formula & system & method & remark & result \\
\hline
a-O0.6667Hf0.1667Si0.1667 & Lu_Hf center & hybrid DFT (HSE06) & this method failed its lab check; a learned potential made the glass; the carrier often lies away from the defect & standard deviation of the (0/-1) charge transition level above the VBM across sites 0.40 eV \\
a-O0.7143Ta0.2857 & C_O center & hybrid DFT (HSE06) & this method failed its lab check; a learned potential made the glass; often metastable & standard deviation of the (+1/0) charge transition level above the VBM across sites 0.56 eV; standard deviation of the (0/-1) charge transition level above the VBM across sites 0.39 eV; standard deviation of the (+1/-1) charge transition level above the VBM across sites 0.28 eV \\